First-principles data

1. ScAgCuIn [F-43m, No. 216]: DFT (LDA) unit cell volume (16 atoms) 266.9 Å³, volume per atom 16.68 Å³
2. Mg3NSb [Pm-3m, No. 221]: SevenNet-0 (machine-learned potential) unit cell volume (5 atoms) 84.22 Å³
3. Zr3NbAl2C2 [P3m1, No. 156]: PET-OMat-S (machine-learned potential) unit cell volume 133.5 Å³, number of atoms in the cell 8
4. D88 V5Si3: DFT-PBE unit cell volume 212.0 Å³, number of atoms in the cell 16
5. Ag2ZnGeTe4 [I-4, No. 82]: r2SCAN+rVV10 unit cell volume (16 atoms) 479.4 Å³
6. rutile VO2 [P42/mnm, No. 136]: DFT-r2SCAN unit cell volume (Z = 2) 58.57 Å³
7. hcp Al: EAM (force field) unit cell volume (2 atoms) 33.55 Å³
8. Al4BP5 [R3m]: GFN1-xTB (tight binding) unit cell volume (hexagonal axes, 30 atoms) 588.8 Å³